Computed values

Formula	Method	Band offset VBM(film) − VBM(substrate) [eV]
Rb₂PbCl₆(111)/GeSb₂Te₄(0001) interface	r²SCAN+rVV10 with HSE06 band edges	-2.33